First-principles data

At the r2SCAN level, Nb<sub>8</sub>Ti in #139 shows a unit cell volume (Z = 2) of 322.2 Å³.
According to r2SCAN, CsCuFe2S4 in Cm has a unit cell volume (16 atoms) of 448.5 Å³ and a volume per atom of 28.03 Å³.
According to PBEsol, BST 50/50 in #225 has a unit cell volume of 490.2 Å³ and a number of atoms in the cell of 40.
According to r2SCAN, FeVW<sub>6</sub>Se<sub>16</sub> in #38 has a unit cell volume of 1042 Å³ and a number of atoms in the cell of 48.